Simulation summary

When rhombohedral Sc5C (space group R-3m) is calculated with r2SCAN meta-GGA, the softest optical mode frequency at q = 0 (negative if unstable) is 49.77 cm^-1.